Calculated properties

We ran DFT-r2SCAN on NaLaHgF6 (P3, No. 143) and found that its average volume per atom is 13.5 A^3/atom. When As2SSe2 (R-3m, No. 166) is calculated with r2SCAN+D3(BJ), the average volume per atom is 22.0 A^3/atom. When ordered Zr0.5Ti1.5CS (P3m1, No. 156) is calculated with DFT-r2SCAN, the average volume per atom is 13.2 A^3/atom. When ScZrGe (P-62m) is calculated with DFT-r2SCAN, the average volume per atom is 20.2 A^3/atom.